1. CsSrVF6 (Imma): r2SCAN+U calculated bandgap 2.08 eV
2. B2CeNiO6 (R-3, rhombohedral): r2SCAN+U shifted to the HSE06 gap direct optical absorption onset E_onset at 1 μm⁻¹ 3.04 eV, calculated blueshift of the absorption onset from the bandgap 0.08 eV, direct optical absorption onset E_onset at 10 μm⁻¹ 3.32 eV, α_dir(589 nm) 0.00 per μm, limiting efficiency of a 0.5-micrometre-thick solar cell based on the direct absorption spectrum 4.1 %
3. Ti6Al2O (Fm-3m): r²SCAN stiffness matrix element C11 179 GPa, stiffness matrix element C12 124 GPa, stiffness matrix element C44 110 GPa
4. β-brass (CuZn) (Pm-3m): r²SCAN Fermi-level density of states 0.24 per eV per atom